Simulation summary

With r2SCAN, we obtain for antifluorite Mg2Si a unit cell volume (12 atoms) of 254.5 Å³ and a volume per atom of 21.21 Å³.
With WC, we obtain for ordered In0.5Sc0.5N (R3m, no. 160) a conventional cell volume (hexagonal axes, 12 atoms) of 180.2 Å³.
Calculations on VIn3O6 (R3) with PBEsol yield a cell volume V (hexagonal axes, Z = 3) of 358.0 Å³.
Calculations on Hf2TeSe2S (P2/m) with r2SCAN yield a cell volume V of 337.2 Å³ and a number of atoms in the cell of 12.
Calculations on Zr2SiGeTe8 (Pmmm, no. 47) with PBEsol yield a cell volume V of 363.1 Å³ and a number of formula units Z of 1.
Calculations on Li3Sr2CrN4 (C2/c, no. 15) with r2SCAN yield a conventional cell volume of 499.2 Å³ and a number of formula units Z of 4.
Calculations on GaZrF7 (Pnma, no. 62) with r2SCAN yield a unit cell volume of 877.7 Å³ and a number of formula units Z of 8.
Calculations on Pb5SnSe6 (P2/m, no. 10) with PET-OMat-S (machine-learned potential) yield a unit-cell volume (Z = 1) of 356.0 Å³.